Calculations on tetragonal Ta<sub>2</sub>BaO<sub>5</sub>F<sub>2</sub> [I4/mmm, No. 139] with r²SCAN+rVV10 yield a shear modulus of 72 GPa and a Young's modulus of 175 GPa.